Computed values

crystal  symmetry  measured  method  result
FePd2Au  I4/mmm  -  r²SCAN  density 12.87 g/cm³; energy above competing phases 15 meV/atom; cohesive energy 4.22 eV/atom; states at Fermi level 0.39 per eV per atom
CdPbSe2  P-4m2  -  r²SCAN  formation energy -0.56 eV per atom
cubic cesium antimonide  Fm-3m  density = 4.4 g/cm³ (cubic)  r2SCAN+rVV10  density 4.61 g/cm³; energy above competing phases 5 meV/atom; cohesive energy 1.86 eV/atom
δ′-LiAl3  Pm-3m  -  PBEsol, Reuss's bound at 300 K  Reuss bulk modulus at 300 K by PBEsol 62 GPa
TaNBr  P2₁/m  -  r2SCAN+rVV10  formation energy -1.19 eV per atom
Rb₂Ag₂SiTe₄  Ibam  -  r2SCAN+rVV10  density 5.23 g/cm³; energy above competing phases 1 meV/atom; cohesive energy 3.11 eV/atom
PrFe₃CoSi₄  I4/mmm  -  r²SCAN  bulk modulus 168 GPa
MgAu(CN)3  C2/m  -  r²SCAN  magnetic moment 0.00 μB per atom